When hexagonal Ca5(PO4)3F [P63/m, no. 176] is calculated with r2SCAN, harmonic, at constant volume, the harmonic heat capacity at 298 K by r2SCAN is 368 J/(mol K). Experiment gives Ca5(PO4)3F (P63/m) a heat capacity of 751.9 J/(mol K) for Ca10(PO4)6F2 (apatite, 298.15 K). When ZrMoN2 [P63/mmc] is calculated with r2SCAN, harmonic, at constant volume, the harmonic heat capacity at 298 K by r2SCAN is 77.2 J/(mol K). We ran r2SCAN, harmonic, at constant volume on pyrochlore Y2Ge2O7 [Fd-3m] and found that its harmonic heat capacity at 298 K by r2SCAN is 202 J/(mol K). We ran r2SCAN, harmonic, at constant volume on trigonal Zr2(CN2)N2 [P-3m1, no. 164] and found that its harmonic heat capacity at 298 K by r2SCAN is 118.3 J/(mol K). When monoclinic Ho(SH)S [P21/m, no. 11] is calculated with r2SCAN, harmonic, at constant volume, the harmonic heat capacity at 298 K by r2SCAN is 80.0 J/(mol K). When orthorhombic TlPbZrTaO6 [Aem2, no. 39] (element: Zr) is calculated with r2SCAN, harmonic, at constant volume, the harmonic heat capacity at 298 K by r2SCAN is 208 J/(mol K). We ran r2SCAN+rVV10, harmonic, at constant volume on Ni7SbAs2 [P63cm] (element: Sb) and found that its harmonic heat capacity at 298 K by r2SCAN is 234 J/(mol K). We ran r2SCAN, harmonic, at constant volume on La3Ta2N6 [I4/mmm] and found that its harmonic heat capacity at 298 K by r2SCAN is 222 J/(mol K).